Calculated properties

Formula & Space group & Theory & Remark & Magnetic moment per formula unit [μB] \\
\hline
tetragonal AgHg$_{2}$BS$_{4}$ & I$\bar{4}$2m, No. 121 & r²SCAN & - & 0.00 \\
tetragonal rubidium nickel aluminum fluoride RbNiAlF$_{7}$ & P4mm, No. 99 & r²SCAN & - & 1.0 \\
hexagonal Ti$_{2}$VTeSe$_{4}$ & P6$_{3}$/mmc, No. 194 & r2SCAN+rVV10 & - & 0.00 \\
orthorhombic vanadium tantalum oxide VTaO$_{4}$ & Pnc2, No. 30 & GGA-PBE & - & 2.00 \\
monoclinic Co-Ni compound CoNi & C2/m, No. 12 & r²SCAN & - & 2.54 \\
orthorhombic ZnSe$_{2}$O$_{5}$ & Pbcn, No. 60 & r2SCAN+D4 & - & 0.00 \\
orthorhombic C$_{8}$H$_{12}$N$_{2}$NiO$_{4}$S & Pmc2$_{1}$, No. 26 & r2SCAN+rVV10 & - & 2.00 \\
monoclinic K$_{2}$Cu(SO$_{4}$)$_{2}$·2H$_{2}$O & P2$_{1}$/c, No. 14 & r2SCAN+rVV10 & the magnetic order is undecided & 1.00 \\
Mo3P & I-42m & r2SCAN+rVV10 & - & 0.00 \\
Ag2Li2RhO4 & C2/m & HSE & another spin order may be lower & 1.00 \\
hexagonal LaHSe & P6$_{3}$/mmc, No. 194 & r²SCAN & - & 0.00 \\
monoclinic Co-Cu compound CoCu$_{3}$ & C2/m, No. 12 & GGA-PBE & another spin order may be lower & 1.41 \\
monoclinic LaBi(BO$_{3}$)$_{2}$ & P2$_{1}$, No. 4 & GGA-PBE & - & 0.00 \\
tetragonal K$_{5}$MnZrTaO$_{5}$F$_{6}$ & P4/nmm, No. 129 & r2SCAN+U+rVV10 & - & 0.00 \\
monoclinic cesium protactinium oxide Cs$_{3}$PaO$_{4}$ & C2, No. 5 & r²SCAN & - & 0.00 \\
rhombohedral thallium erbium telluride TlErTe$_{2}$ & R$\bar{3}$m, No. 166 & LDA & not the ground state & 2.71 \\
SrMnIrO6 & P312 & r²SCAN & - & 0.00 \\
tetragonal titanium niobium nitride Ti$_{4}$NbN$_{5}$ & I4/m, No. 87 & r²SCAN & - & 0.00 \\
CsPt4HgAs & Cmmm & r²SCAN & the magnetic order is undecided & 0.2 \\
tetragonal HfNiSiAs & P4/nmm, No. 129 & r²SCAN & - & 0.43 \\
trigonal barium cobalt fluoride BaCo$_{2}$F$_{6}$ & P$\bar{3}$1m, No. 162 & PBEsol+U & - & 6.00 \\
CdCl2-type NiI$_{2}$ & - & rev-vdW-DF2 & not the ground state & 1.95 \\
tetragonal barium zirconium vanadium oxide Ba$_{2}$ZrVO$_{6}$ & P4/mmm, No. 123 & rSCAN & another spin order may be lower & 1.0 \\
hexagonal Ti-Ir-Co-Al compound Ti$_{3}$Ir$_{2}$CoAl$_{3}$ & P$\bar{6}$2m, No. 189 & TM & - & 0.34 \\